Simulation summary

At the DFT (r2SCAN) level, Al$_{2}$SiO$_{5}$ in Pnnm shows a D$_{calc}$ of 3.15 g/cm^3, a decomposition energy (negative if stable) of -5 meV atom⁻¹ and a cohesive energy (E$_{coh}$) of 6.46 eV atom⁻¹. Measurements on it find a density of 3.14 g/cm³ (andalusite, 293 K).
At the r2SCAN+rVV10 level, amorphous Hf51Al20Y15La14 oxide (remark: a learned potential made the glass) shows a material density of 7.30 g/cm^3.
According to r2SCAN+rVV10, amorphous Hf$_{0.6}$Al$_{0.21}$Zr$_{0.11}$Si$_{0.08}$O$_{1.9}$ (remark: a learned potential made the glass) has a material density of 7.382 g/cm^3, a Young's modulus E of 143.179 GPa, an average cation coordination number of 5.832, an average distance between bonded atoms of 2.033 angstrom and a ΔE$_{f}$ of -3.551 eV atom⁻¹.
At the r2SCAN+rVV10 level, amorphous Al$_{0.51}$Hf$_{0.29}$Ti$_{0.2}$O$_{1.75}$ (remark: a learned potential made the glass) shows a material density of 5.483 g/cm^3, a Young's modulus E of 141.267 GPa, an average cation coordination number of 5.335, an average distance between bonded atoms of 1.941 angstrom and a ΔE$_{f}$ of -3.391 eV atom⁻¹.
According to vdW-DF-cx, LaBi$_{3}$S$_{8}$ in Cm has a D$_{calc}$ of 5.96 g/cm^3 and a decomposition energy (negative if stable) of 41 meV atom⁻¹.
At the hybrid DFT (HSE06) level, LiNbF6 in Fm-3m shows a D$_{calc}$ of 2.939 g/cm^3, an average distance from each atom to its closest neighbor of 1.911 angstrom, an a-axis lattice constant of 7.847 angstrom and an average of the 6 shortest interatomic distances from the Li site of 2.029 angstrom.
According to r2SCAN+U, Al$_{2}$RuVO$_{6}$ in R32 has a D$_{calc}$ of 5.38 g/cm^3, a decomposition energy (negative if stable) of 54 meV atom⁻¹ and a DOS at E$_{F}$ of 0.20 per eV per atom.
At the hybrid DFT (HSE06) level, NaLa$_{2}$TlSe$_{4}$ in P2/m shows a D$_{calc}$ of 5.520 g/cm^3, an average distance from each atom to its closest neighbor of 3.071 angstrom, an a-axis lattice constant of 7.615 angstrom, a lattice parameter b of 4.393 angstrom, a lattice constant c of 7.813 angstrom and a ∠(a, c) of the conventional cell of 109.1 deg.
At the r2SCAN+rVV10 level, amorphous Si$_{0.82}$Al$_{0.09}$Sr$_{0.09}$O$_{x}$ (remark: a learned potential made the glass) shows a material density of 2.509 g/cm^3, a Young's modulus E of 66.160 GPa, an average cation coordination number of 4.203, an average distance between bonded atoms of 1.768 angstrom and a ΔE$_{f}$ of -3.033 eV atom⁻¹.
According to DFT (r2SCAN), Zn$_{3}$InSi in P4/mmm has a D$_{calc}$ of 6.34 g/cm^3, a decomposition energy (negative if stable) of 153 meV atom⁻¹, a cohesive energy (E$_{coh}$) of 2.15 eV atom⁻¹ and a DOS at E$_{F}$ of 0.25 per eV per atom.
According to r2SCAN+rVV10, amorphous Zr$_{0.48}$Ti$_{0.21}$Ga$_{0.16}$Al$_{0.15}$O$_{1.85}$ (remark: a learned potential made the glass) has a material density of 4.833 g/cm^3, a Young's modulus E of 138.174 GPa, an average cation coordination number of 5.745, an average distance between bonded atoms of 2.025 angstrom and a ΔE$_{f}$ of -3.279 eV atom⁻¹.
At the DFT (r2SCAN) level, WSiB in P6$_{3}$mc shows a D$_{calc}$ of 10.23 g/cm^3, a decomposition energy (negative if stable) of 263 meV atom⁻¹, a cohesive energy (E$_{coh}$) of 6.35 eV atom⁻¹ and a DOS at E$_{F}$ of 0.27 per eV per atom.
According to r2SCAN+rVV10, Sc2Se3 in R-3m (remark: elastically unstable) has a D$_{calc}$ of 4.25 g/cm^3. As measured, Sc2Se3 (Sc2S3 type, orthorhombic, Fddd) has a density of 4.55 g/cm³ (298 K).
At the r2SCAN+rVV10 level, ScSn3Bi5 in Pm shows a D$_{calc}$ of 8.45 g/cm^3, a decomposition energy (negative if stable) of 123 meV atom⁻¹, a cohesive energy (E$_{coh}$) of 3.11 eV atom⁻¹ and a DOS at E$_{F}$ of 0.16 per eV per atom.
According to r2SCAN+rVV10, amorphous Hf$_{0.44}$Sc$_{0.44}$Y$_{0.12}$O$_{1.72}$ (remark: a learned potential made the glass) has a material density of 6.69 g/cm^3.
According to r2SCAN+U+rVV10, MgMo3F20 in C2/m has a D$_{calc}$ of 3.51 g/cm^3 and a decomposition energy (negative if stable) of 47 meV atom⁻¹.
At the DFT (r2SCAN) level, Li$_{2}$SiTe$_{2}$Se in Cmc2$_{1}$ shows a D$_{calc}$ of 3.77 g/cm^3, a decomposition energy (negative if stable) of 52 meV atom⁻¹ and a cohesive energy (E$_{coh}$) of 3.21 eV atom⁻¹.
According to DFT (r2SCAN), YZn$_{4}$Si$_{2}$ in Cmmm (remark: elastically unstable) has a D$_{calc}$ of 5.88 g/cm^3.
According to DFT (r2SCAN), lithium metaborate in I$\bar{4}$2d has a D$_{calc}$ of 2.89 g/cm^3, a decomposition energy (negative if stable) of -17 meV atom⁻¹ and a cohesive energy (E$_{coh}$) of 5.89 eV atom⁻¹. In the lab, LiBO2 (P21/c) shows a density of 2.223 g/cm³ (298 K).
According to DFT (r2SCAN), amorphous Co36Fe36B19.2Si4.8Nb4 (remark: a learned potential made the glass) has a material density of 7.69 g/cm^3.
According to r2SCAN+U, K$_{4}$Cu$_{2}$O$_{3}$ in P$\bar{1}$ has a D$_{calc}$ of 2.81 g/cm^3 and a decomposition energy (negative if stable) of 33 meV atom⁻¹.
According to r2SCAN+rVV10, ErH₂(BH₄) in Pban, No. 50 has a D$_{calc}$ of 4.57 g/cm^3 and a decomposition energy (negative if stable) of 38 meV atom⁻¹.
At the DFT (r2SCAN) level, hafnium oxysulfide in P2$_{1}$3 (uniaxial strain ∥ [001]: +3%) shows a D$_{calc}$ of 8.122 g/cm^3, an average distance from each atom to its closest neighbor of 2.235 angstrom, a shortest center-to-vertex distance in the Hf coordination polyhedron of 2.068 angstrom, a longest center-to-vertex distance in the Hf coordination polyhedron of 2.089 angstrom and a mean ε$_{trans}$ of -0.940 %.
According to DFT (r2SCAN), Ca$_{2}$IrO$_{4}$ in I4/mmm has a D$_{calc}$ of 6.277 g/cm^3, an average distance from each atom to its closest neighbor of 2.033 angstrom, an a-axis lattice constant of 3.856 angstrom, a lattice constant c of 11.97 angstrom and an average of the 9 shortest interatomic distances from the Ca site of 2.622 angstrom.
According to r2SCAN+rVV10, K$_{3}$Mn$_{5}$Al$_{2}$Ge$_{2}$O$_{18}$ in C2/m has a D$_{calc}$ of 4.25 g/cm^3, a decomposition energy (negative if stable) of 31 meV atom⁻¹ and a cohesive energy (E$_{coh}$) of 5.19 eV atom⁻¹.
According to DFT (r2SCAN), PdGe$_{4}$ in P3$_{1}$21 has a D$_{calc}$ of 7.241 g/cm^3, an average distance from each atom to its closest neighbor of 2.589 angstrom, an a-axis lattice constant of 6.307 angstrom, a lattice constant c of 7.927 angstrom and an average of the 8 shortest interatomic distances from the Pd site of 2.610 angstrom.
According to r2SCAN+rVV10, BaIn$_{2}$Sb$_{4}$ in P2$_{1}$/c has a D$_{calc}$ of 5.45 g/cm^3, a decomposition energy (negative if stable) of 87 meV atom⁻¹ and a cohesive energy (E$_{coh}$) of 3.09 eV atom⁻¹. When BaIn2Sb4 (orthorhombic, Pnma) is measured, the density is 6.327 g/cm³ (calculated from lattice parameters).
At the r2SCAN+rVV10 level, amorphous Al51Hf49 oxynitride with 24% N (remark: a learned potential made the glass) shows a material density of 6.892 g/cm^3, a Young's modulus E of 161.062 GPa, an average cation coordination number of 5.260, an average distance between bonded atoms of 2.000 angstrom and a ΔE$_{f}$ of -2.954 eV atom⁻¹.
According to DFT (r2SCAN), DyFe₄Ge₂ in P4₂/mnm, No. 136 has a D$_{calc}$ of 8.33 g/cm^3.
At the DFT (r2SCAN) level, AuO2 in P42/mnm shows a D$_{calc}$ of 10.73 g/cm^3, a decomposition energy (negative if stable) of 231 meV atom⁻¹, a cohesive energy (E$_{coh}$) of 2.93 eV atom⁻¹ and a DOS at E$_{F}$ of 0.28 per eV per atom.
According to DFT (r2SCAN), La10ZnSi5 in Fmm2 has a D$_{calc}$ of 5.81 g/cm^3.
According to r2SCAN+U, CuMn$_{5}$(PO$_{4}$)$_{6}$ in P1 has a D$_{calc}$ of 3.53 g/cm^3.